SevenNet-0 (machine-learned potential) gives GeSi3 (R3m) a cell volume (hexagonal axes, 12 atoms) of 253.5 Å³.
PET-OMat-S (machine-learned potential) predicts that GaNTi<sub>2</sub> (#160) has a cell volume (hexagonal axes) of 158.1 Å³ and a number of atoms in the cell of 12.
DFT-PBEsol predicts that O<sub>4</sub>SiTi (#4) (remark: doubtful: it relaxed to a cell whose proportions differ from the given one's by over 8%) has a cell volume V (Z = 2) of 249.2 Å³.
r2SCAN+rVV10 predicts that CsFeLuSe<sub>3</sub> (#11) has a unit cell volume (Z = 2) of 357.1 Å³.
PET-OMat-S (machine-learned potential) gives Cd<sub>2</sub>Mg<sub>3</sub>O<sub>8</sub>Zn<sub>3</sub> (#8) a cell volume (32 atoms) of 429.5 Å³.
PET-MAD-S 1.6 (machine-learned potential) gives CaF<sub>6</sub>Ti (#12) a unit cell volume (16 atoms) of 279.6 Å³ and a volume per atom of 17.47 Å³.
r2SCAN+rVV10 gives Co<sub>5</sub>NiTe<sub>12</sub> (#12) a conventional cell volume of 831.6 Å³, a number of formula units Z of 2 and a volume per atom of 23.10 Å³.
hybrid DFT (HSE06) predicts that PdSi<sub>3</sub>Zr (#10) has a cell volume (10 atoms) of 163.5 Å³ and a volume per atom of 16.35 Å³.
DFT (r2SCAN) gives Ta3VMn4 (P4/mmm) a unit cell volume of 112.8 Å³ and a number of atoms in the cell of 8.
DFT-PBEsol gives Sr2SnSe3 (P-3m1) a unit cell volume (Z = 1) of 173.3 Å³.
DFT (r2SCAN) gives Cu<sub>4</sub>In<sub>4</sub>S<sub>4</sub>SeTe<sub>3</sub> (#1) a cell volume of 397.0 Å³, a number of atoms in the cell of 16 and a volume per atom of 24.81 Å³.
DFT-PBE gives Sn (Pm-3m) a volume of the conventional unit cell (1 atom) of 29.47 Å³ and a volume per atom of 29.47 Å³.
DFT (r2SCAN) predicts that C<sub>2</sub>GeN<sub>4</sub> (#118) has a volume of the unit cell of 230.7 Å³, a number of atoms in the cell of 14 and a volume per atom of 16.48 Å³.
DFT (r2SCAN) predicts that AgCuHgSnTe<sub>4</sub> (#82) has a conventional cell volume (Z = 2) of 512.5 Å³.
DFT (r2SCAN) predicts that AlCu<sub>2</sub>Zr (#194) has a conventional cell volume of 122.1 Å³ and a number of atoms in the cell of 8.
DFT (r2SCAN) predicts that Fe<sub>3</sub>RuSc<sub>2</sub> (#194) has a volume of the unit cell of 181.6 Å³ and a number of formula units Z of 2.